Ti6AsN4 (Cmcm) by r²SCAN → ε2 at 3 eV excluding the intraband (Drude) term 8.3, ε2 at 5 eV excluding the intraband (Drude) term 6.4
Sc2TiInC (P4/mmm) by r²SCAN → ε2 at 3 eV excluding the intraband (Drude) term 15, ε2 at 5 eV excluding the intraband (Drude) term 8.7